{"compound": "rhombohedral LuNb3P6O24", "space_group": "R3", "method": "r2SCAN shifted to the HSE06 gap", "refractive index perpendicular to the c axis at 589 nm": 1.81, "refractive index at 589 nm for light polarized along c": 1.80}
{"compound": "orthorhombic AgCaAs", "space_group": "Pnma", "method": "HSE06", "calculated bandgap energy [eV]": 0.3}
{"compound": "tetragonal Sn5Mo", "space_group": "I4/mcm", "method": "GGA-PBEsol", "mean atomic volume [Å3/atom]": 23}
{"compound": "hexagonal BiNaK2", "space_group": "P6_3/mmc", "system": "-2% biaxial strain in the (0001) plane", "method": "GGA-PBEsol", "strain energy Es [meV atom⁻¹]": 3.549, "mean in-plane stress (negative in compression) [GPa]": -0.759}